Simulation summary

crystal, symmetry, system, theory, E_ads of H2O (this calculation's functional) [eV]
Hf7Sr2O16, "R-3, #148", (11-23) surface, r2SCAN, -0.93